Within DFT-HSE06, Pb3GeO4 (space group I4mm) is found to have a volume of the conventional unit cell (Z = 2) of 318.2 Å³.